When CuPtRh<sub>6</sub> (C2/m, #12) is calculated with r2SCAN meta-GGA, the energy above hull (E<sub>hull</sub>) is 54 meV/atom, the cohesion energy is 5.27 eV/atom, the D(E<sub>F</sub>) is 1.17 per eV per atom, the bare linear specific-heat coefficient γ<sub>b</sub> is 22.16 mJ/(mol K²), the mass density is 13.28 g/cm^3 and the SOC-corrected formation energy is 0.004 eV/atom. We ran r2SCAN meta-GGA on Ca2Pt3As (R-3m) and found that its energy above hull (E<sub>hull</sub>) is 116 meV/atom, its cohesion energy is 4.99 eV/atom, its D(E<sub>F</sub>) is 0.36 per eV per atom, its bare linear specific-heat coefficient γ<sub>b</sub> is 5.10 mJ/(mol K²), its mass density is 11.02 g/cm^3 and its SOC-corrected formation energy is -0.945 eV/atom.